Calculated properties

Y3Rh2Ir7 (R-3m, no. 166) was studied in r²SCAN, where its ε_2^inter(0.5 eV) equals 99, its ε_2^inter(0.75 eV) equals 61, its ε_2^inter(1 eV) equals 55, its ε_2^inter(1.25 eV) equals 55, its ε_2^inter(1.5 eV) equals 47 and its ε_2^inter(2 eV) equals 29.

TlIn2GaF6 (R-3) was studied in r²SCAN, where its conduction-band effective mass equals 0.54 m0.

TiTa2Se4 (C2/m) was studied in r²SCAN, where its first-neighbor distance r(Ta–Se) equals 2.57 Å and its first-neighbor distance r(Ti–Se) equals 2.59 Å.

Within rVV10, magnesium gallium selenide (R-3m, no. 166) is found to have a lowest ω_opt(Γ) (< 0 if imaginary) of 33.85 cm-1.